DFT results

Q: What does r2SCAN+rVV10 give for Ti₂HfTe₄ (No. 12)?
A: The shear modulus is 39.4 GPa, the Young's modulus is 95.6 GPa, the Poisson ratio is 0.21, the density is 7.31 g/cm³, the hydrostatic bulk modulus is 55.1 GPa and the universal anisotropy index is 0.40.

Task: estimate the r2SCAN+rVV10 result for Ca2SeS (R-3m).
Answer: density 3.27 g/cm³, energy above competing phases 7 meV/atom and cohesive energy 4.96 eV/atom

Task: estimate the r2SCAN+rVV10 result for Rb(NH3)2Cl (Ibam).
Answer: quadrupole coupling size (N) 3.69 MHz, highest NQR line (N) 2.78 MHz, field gradient Vzz (Cl) -1.59 ×10²¹ V/m², field gradient's asymmetry (Cl) 0.19, quadrupole coupling size (Cl) 3.14 MHz and highest NQR line (Cl) 1.58 MHz

Task: estimate the r2SCAN meta-GGA result for Zn₅Pd₆Zr (No. 65).
Answer: bulk modulus 158 GPa

Q: What does r2SCAN meta-GGA give for CuTaTi (No. 129)?
A: The volume is 15.5 Å³ per atom.

Q: What does r2SCAN+rVV10 give for C14H10N4 (P-1)?
A: The mean electron mass is 1.30 electron masses.

Task: estimate the r2SCAN meta-GGA result for CoMnP (No. 62).
Answer: bulk modulus 172 GPa

Q: What does HSE06 hybrid DFT give for OsLa₃Cl₃ (No. 11)?
A: The theoretical least direct gap is 0.21 eV, the theoretical band gap with spin-orbit coupling is 0.09 eV and the theoretical least direct gap with spin-orbit coupling is 0.21 eV.

Task: estimate the r2SCAN meta-GGA result for the (010) surface of Ag3ZnIn (P-1).
Answer: work function 4.47 eV

Q: What does r2SCAN+rVV10 and r2SCAN give for GaLa₅Se₈ (No. 82)?
A: The electron Frohlich coupling is 1.69, the electron polaron binding is 35 meV, the electron polaron mass is 0.94 m_e, the hole Frohlich coupling is 1.75, the hole polaron binding is 37 meV and the hole polaron mass is 0.98 m_e.

Q: What does r2SCAN+rVV10 give for tetragonal ZrSiSe(001) on a stannite Cu₂CdSnTe₄(103) substrate?
A: The shortest distance across is 2.41 Å and the interface dipole is 0.13 eV.

Q: What does r2SCAN meta-GGA give for Rh₂CaO₄(302) (No. 62)?
A: The surface energy is 1.85 J/m².

Task: estimate the r2SCAN+SOC result for GaCo₂MnN (No. 123).
Answer: spin magnetisation 1.11 T

Task: estimate the r2SCAN meta-GGA result for ScTiCu (P4/nmm).
Answer: Curie temperature 20 K, mean field temperature 28 K, Curie Weiss temperature 28 K and magnon bandwidth 90 meV

Q: What does r2SCAN+rVV10 give for In₆Te₇ (No. 11)?
A: The mean Bader basin volume (In) is 22.8 Å³ and the mean Bader basin volume (Te) is 38.5 Å³.

Q: What does r2SCAN meta-GGA give for PdSr₂O₄ (No. 139)?
A: The field gradient Vzz (Sr) is -3.22 ×10²¹ V/m², the field gradient's asymmetry (Sr) is 0.00, the quadrupole coupling size (Sr) is 23.8 MHz and the highest NQR line (Sr) is 3.96 MHz.

Q: What does r2SCAN+U give for URbCs₂Cl₆ (No. 59)?
A: The electron mass (along c) is 0.52 m_e, the electron mass (along a) is 0.53 m_e and the electron mass (along b) is 0.55 m_e.

Q: What does r2SCAN+rVV10 give for CsAlTe3 (P21/c)?
A: The band centre from the valence band top (filled shells, Te 5p) is -2.12 eV.

Q: What does r2SCAN+U give for 8H-MnBaO₃ (No. 194) (evaluated at temperature T = 600 K)?
A: The median free path (heat carriers) is 8.0 nm, the median speed (heat carriers) is 2.6 km/s and the median lifetime (heat carriers) is 3.4 ps.

Q: What does GGA-PBEsol give for Mn₃Nb₂Ti (No. 123) (ε_[100] = +1%, uniaxial) (remark: without LO-TO splitting)?
A: The top optical phonon is 329 cm⁻¹.

Task: estimate the HSE06 hybrid DFT result for Si on N's site in BeCN2 (I-42d).
Answer: transition level above valence band (+3/+2) 2.24 eV, transition level below conduction band (+3/+2) 3.56 eV, transition level above valence band (0/-1) 3.69 eV and transition level below conduction band (0/-1) 2.11 eV

Task: estimate the HSE06 hybrid DFT result for SiAs₂ (No. 12).
Answer: theoretical least direct gap 1.37 eV and theoretical band gap with spin-orbit coupling 0.88 eV

Task: estimate the r2SCAN meta-GGA result for Pd₃GeO₈ (No. 166) (temperature: 300).
Answer: lattice thermal conductivity in its best direction at 300 K by the Boltzmann equation in r2SCAN 55.52 W/(m K), mean lattice thermal conductivity with one isotope of each element at 300 K by the Boltzmann equation in r2SCAN 57.94 W/(m K), share of the heat-carrying phonons' scattering that is by four-phonon collisions at 300 K by the Boltzmann equation in r2SCAN 2.0 %, free path beyond which half of the heat is carried at 300 K by the Boltzmann equation in r2SCAN 205.7 nm, lattice thermal conductivity along a at 300 K by the Boltzmann equation in r2SCAN 53.23 W/(m K) and lattice thermal conductivity along b at 300 K by the Boltzmann equation in r2SCAN 53.23 W/(m K)

Task: estimate the r2SCAN+rVV10 result for TlGeAsO4 (P21/m).
Answer: field gradient Vzz (Tl) -12.6 ×10²¹ V/m², field gradient's asymmetry (Tl) 0.94, field gradient Vzz (Ge) -10.8 ×10²¹ V/m², field gradient's asymmetry (Ge) 0.12, quadrupole coupling size (Ge) 51.0 MHz and highest NQR line (Ge) 8.49 MHz

Q: What does r2SCAN+U give for CrHgKF₆ (No. 163)?
A: The energy above hull is 22 meV/atom, the density is 4.46 g/cm³ and the formation energy with spin-orbit coupling is -2.589 eV/atom.

Q: What does HSE06 hybrid DFT give for Al₂RhFe (No. 123) (remark: without LO-TO splitting)?
A: The top optical phonon is 407 cm⁻¹.

Q: What does r2SCAN+U give for Cr₈Fe₃MgO₁₆ (No. 115) (evaluated at temperature T = 300 K)?
A: The lattice thermal conductivity (a) is 19 W/(m K), the lattice thermal conductivity (b) is 19 W/(m K) and the lattice thermal conductivity (c) is 18 W/(m K).

Q: What does r2SCAN+U give for CrNaSi₂O₆(110) (No. 15) (top layer O, then CrO, from the bulk band edges)?
A: The surface electron affinity is 3.37 eV.

Task: estimate the GGA-PBEsol result for AlV₂C (No. 166) (constrained to the Ti₂AlC lattice) (remark: doubtful).
Answer: Drude plasma energy (along c) 3.907 eV

Q: What does r2SCAN meta-GGA give for TcAcBaN₄ (No. 11)?
A: The energy above hull is 0.0 meV/atom, the cohesive energy is 5.38 eV/atom, the density is 6.38 g/cm³ and the formation energy with spin-orbit coupling is -0.955 eV/atom.

Task: estimate the GFN1-xTB (tight binding) result for GeSi₉ (No. 82).
Answer: lowest optical phonon at the zone centre (negative if imaginary) 123.9 cm⁻¹

Q: What does r2SCAN+U give for WTbBa₂O₆ (No. 12)?
A: The electron density of states mass is 1.7 m_e, the effective density of conduction states at 300 K is 5.7e+19 per cm³, the distance to the next conduction band of its spin is 0.12 eV, the hole mass is 4.2 m_e, the hole density of states mass is 8.7 m_e and the effective density of valence states at 300 K is 6.5e+20 per cm³.